Calculated properties

When electrons in ZnSnP14 (Pnma) is calculated with r2SCAN with spin–orbit coupling, the maximum power factor divided by relaxation time at 300 K is 15 ×10¹⁰ W/(m K² s), the maximum power factor divided by relaxation time at 600 K is 29 ×10¹⁰ W/(m K² s) and the maximum power factor divided by relaxation time at 900 K is 43 ×10¹⁰ W/(m K² s).
We ran r²SCAN on MgPd₅Bi (P4/mmm, #123) and found that its unscreened free-carrier plasma energy ħω_p is 4.91 eV, its lowest bare plasma energy over all polarisations is 4.59 eV, its lowest volume plasmon energy Ep is 9.00 eV, its −Re(ε)/Im(ε) at a wavelength of 633 nm is 0.34, its total solar absorptance of an opaque surface is 36 % and its daylight transmittance of a 10 nm film is 21 %.
When brownmillerite-type Ca₂FeGaO₅ is calculated with r2SCAN+U, the root-mean-square displacement of gallium atoms along a at 298 K is 0.071 Å, the root-mean-square displacement of gallium atoms along b at 298 K is 0.062 Å, the rms vibrational amplitude of gallium in the c direction at 298 K is 0.070 Å, the root-mean-square displacement of oxygen atoms along a at 298 K is 0.091 Å, the root-mean-square displacement of oxygen atoms along b at 298 K is 0.085 Å and the rms vibrational amplitude of oxygen in the c direction at 298 K is 0.082 Å.
When Pt₁₁GaS₂₄ (R-3, #148) is calculated with rev-vdW-DF2, the average volume per atom is 18.1 A^3/atom.
When Pb₂NiPuO₈ (Cmmm, #65) is calculated with r2SCAN+U, the formation energy relative to the convex hull is 111 meV per atom and the theoretical density is 8.68 g/cm³.
When the 121Sb nuclear gamma resonance (NGR) spectrum of Ba₂PdPt₃Sb₄ (P-4m2, #115) is calculated with r²SCAN, the mean IS (vs. InSb) is 0.33 mm/s.
When CsRb₃Pd₂H₈ (P-4, #81) is calculated with r²SCAN, the mean high-frequency relative permittivity is 2.727, the direction-averaged n(0) is 1.651 and the optical anisotropy Δn (ne − no) is 0.021.
When the Ta/In₂AsP(001) metal-semiconductor junction is calculated with r²SCAN, the interface energy per unit area is -0.500 J m⁻².
We ran r²SCAN on Ba3ScTi2O9 (P-3m1) and found that its abs(CQ) for Ti is 2.03 MHz and its highest-frequency Ti NQR line is 0.436 MHz.
When K₂PI₅ (I4mm, #107) is calculated with r2SCAN+rVV10, the principal EFG component Vzz at the K site is -0.168 ×10²¹ V/m², the potassium electric field gradient (EFG) asymmetry parameter is 0.09, the abs(CQ) for K is 0.246 MHz, the highest-frequency K NQR line is 0.123 MHz, the principal EFG component Vzz at the P site is -2.99 ×10²¹ V/m² and the phosphorus electric field gradient (EFG) asymmetry parameter is 0.00.
When substitutional magnesium on the aluminum site (Mg_Al) (site 3 of 4) in GaAl₂N₂P (P3m1, #156) (1 in 16) is calculated with MS0, the electronic density of states near the Fermi level (within about 0.4 eV) is 0.052 states/eV per atom.
We ran HSE on the (11-1) face of Zn₂Si₂SbAs₃ (C2, #5) (terminated by SiAs over ZnAs, from the bulk band edges) and found that its E_vac − E_CBM is 3.86 eV.